Calculated properties

Ca$_{2}$HfN$_{4}$Ti in P2/m by HSE06 => calculated energy gap 1.1 eV
CsAgZnTe2 in I-4m2 by PET-OMat-S+D3(BJ) (machine-learned potential) (remark: without LO-TO splitting) => ω$_{max}$(Γ) 158 cm^-1
C$_{14}$H$_{18}$Br$_{2}$N$_{2}$ in P1 by r2SCAN+rVV10 => effective electron mass at 4° to the a direction 1.3 m_0, electron effective mass at 8° from the normal to the ac plane 5.3 m_0, electron effective mass at 4° from the normal to the ab plane 44 m_0
PtCoO$_{2}$(0001) on NbP(001) by r2SCAN+rVV10 => minimum atom–atom distance between film and substrate 2.54 Å
AlO(OH) in Pmn21, at 600 K by r2SCAN => cutoff frequency for 50% of the phonon heat transport in 100 nm grains 239 cm^-1, cutoff frequency for 90% of the phonon heat transport in 100 nm grains 479 cm^-1
Ag$_{2}$CdGeS$_{4}$ in Pmn2$_{1}$, at 300 K by r2SCAN => third- to second-order force ratio F$_{3}$/F$_{2}$ in percent at classical thermal displacements 23, 4ph percentage of the scattering rate of heat-carrying modes 28, percentage contribution of tunneling to thermal conductivity 17
AgP$_{15}$ in P-1, S substituting for P (SP), site 2i at 0.37 0.55 0.63 by HSE06 (remark: further charges may be stable) => (+/-) level relative to the valence band maximum 1.33 eV, (+/-) level's depth below the conduction band minimum 0.32 eV
RbLaSe$_{2}$(0001) on SbI$_{3}$(0001) by r2SCAN+rVV10 => work per unit area to separate the interface into two free surfaces 0.215 J/m2, minimum atom–atom distance between film and substrate 3.75 Å, interface dipole potential -1.92 eV
Cl$_{6}$Ge$_{2}$Pb in C2/m by r2SCAN => heat of formation -1.0 eV/atom
Er$_{2}$S$_{3}$ (erbium(III) sulfide) in P2$_{1}$/m by r2SCAN => C$_{46}$ 2.7 GPa
AgSnZr in P6$_{3}$mc by r2SCAN => calculated energy gap 0.0 eV
Al4Nb3C6 in R-3m by SevenNet-l3i5 (machine-learned potential) => G$_{VRH}$ 115.7 GPa, Young's modulus E in the Hill approximation 291.6 GPa, elastic constant C$_{11}$ 355.5 GPa, elastic constant C$_{12}$ 152.0 GPa, elastic constant C$_{13}$ 107.1 GPa, elastic constant C$_{33}$ 380.6 GPa